formula & space group & theory & result \\
\hline
V3W2Cr & Cmmm & DFT-r2SCAN & Neel temperature 417 K; mean-field estimate of the ordering temperature 724 K; Curie–Weiss temperature -812 K; energy width of the spin-wave spectrum 571 meV; max. magnon speed 120 km s⁻¹; minimum magnon velocity v_min 58 km s⁻¹ \\
CoLaNaO6W & P2_1 & r2SCAN+U & second-order elastic constant C44 65.4 GPa; second-order elastic constant C55 63.2 GPa; second-order elastic constant C66 62.7 GPa; second-order elastic constant C15 4.3 GPa; second-order elastic constant C25 -1.2 GPa; second-order elastic constant C35 5.1 GPa \\